| formula | space group | method | result |
|---|---|---|---|
| CsCaTiCl6 | C2 | r2SCAN+U+rVV10 | ⟨q_Bader⟩(Cs) 0.90 e; ⟨q_Bader⟩(Ca) 1.59 e; ⟨q_Bader⟩(Ti) 1.94 e; ⟨q_Bader⟩(Cl) -0.74 e |
| PuHI2 | R3m | r2SCAN+rVV10 | ⟨q_Bader⟩(Pu) 1.71 e; ⟨q_Bader⟩(H) -0.58 e; ⟨q_Bader⟩(I) -0.56 e |
| CaPd6In | P-6m2 | r2SCAN | ⟨q_Bader⟩(Ca) 1.32 e; ⟨q_Bader⟩(Pd) -0.35 e; ⟨q_Bader⟩(In) 0.80 e |
| HfTiCuAu | P4mm | r2SCAN | ⟨q_Bader⟩(Hf) 0.67 e; ⟨q_Bader⟩(Ti) 1.06 e; ⟨q_Bader⟩(Cu) -0.53 e; ⟨q_Bader⟩(Au) -1.20 e |
| CaAu2Ga5 | C2/m | r2SCAN | ⟨q_Bader⟩(Ca) 1.45 e; ⟨q_Bader⟩(Au) -1.17 e; ⟨q_Bader⟩(Ga) 0.18 e |
| RbMn(SO4)2 | C2/m | r2SCAN+U | ⟨q_Bader⟩(Rb) 0.92 e; ⟨q_Bader⟩(Mn) 1.97 e; ⟨q_Bader⟩(S) 4.09 e; ⟨q_Bader⟩(O) -1.38 e |
| K2PbVCl6 | P-1 | r2SCAN+U+rVV10 | ⟨q_Bader⟩(K) 0.88 e; ⟨q_Bader⟩(Pb) 1.34 e; ⟨q_Bader⟩(V) 1.46 e; ⟨q_Bader⟩(Cl) -0.76 e |
| TlI3 | Pnma | r2SCAN+rVV10 | ⟨q_Bader⟩(Tl) 0.65 e; ⟨q_Bader⟩(I) -0.22 e |